Simulation summary

Ta2V3Rh (space group #194)
functional: r2SCAN meta-GGA
V–V nearest-neighbor distance: 2.41 Å
shortest V–Rh bond length: 2.56 Å
shortest Ta–Rh bond length: 2.92 Å

LaBeGe2 (space group #63)
functional: r2SCAN meta-GGA
bare intraband plasma frequency ħω_p: 4.97 eV
smallest eigenvalue of the unscreened plasma frequency tensor: 2.23 eV
first (lowest) plasmon energy: 14.76 eV
fraction of incident sunlight absorbed by an opaque specimen: 40 %
light transmittance τv of a 10 nm layer: 22 %
width of the hyperbolic region: 0.00 eV